GGA-PBE gives CoNiCuPd (Pmm2, #25) a unit cell volume of 98.99 Å³ and a number of formula units Z of 2.
r²SCAN predicts that Ta5Nb6Mo (Cmmm, #65) has a cell volume V (Z = 2) of 427.4 Å³.
r²SCAN gives Li2MgTiO4 (I-4m2) a volume of the conventional unit cell of 141.8 Å³ and a number of atoms in the cell of 16.
r²SCAN+rVV10 predicts that InPtAl5 (P4/mmm, #123) has a cell volume of 125.4 Å³, a number of atoms in the cell of 7 and a volume per atom of 17.91 Å³.
MACE-MPA-0 (machine-learned potential) predicts that Ba2ScTaO6 (Amm2) has a unit cell volume of 291.4 Å³ and a number of formula units Z of 2.
SevenNet-l3i5 (machine-learned potential) gives PdCoCu4 (Pmmm, #47) a cell volume V of 73.33 Å³, a number of atoms in the cell of 6 and a volume per atom of 12.22 Å³.
GGA-PBE gives InLi7O4 (Pmmm, #47) a conventional cell volume (Z = 1) of 138.9 Å³ and a volume per atom of 11.57 Å³.
GGA-PBEsol predicts that K3LaBr6 (R-3) has a volume of the unit cell (hexagonal axes, Z = 3) of 1194 Å³.